Simulation summary

NiAg4 in Immm, on the lattice of AuAg4; r²SCAN; density of states within about 0.2 eV of the Fermi level: 0.561 states/eV per atom; shear modulus (Hill average): 19.26 GPa; Young's modulus (Hill average): 52.88 GPa; Poisson's ratio (Hill average): 0.373; longitudinal speed of sound in a polycrystal: 3.177 km/s; transverse speed of sound in a polycrystal: 1.431 km/s
RuZr2Si2 in P4/mbm; rSCAN; density of states within about 0.2 eV of the Fermi level: 0.340 states/eV per atom